First-principles data

Ni2HfGa [Fm-3m]
functional: r²SCANh
volume of the conventional unit cell: 217.4 Å³
number of formula units Z: 4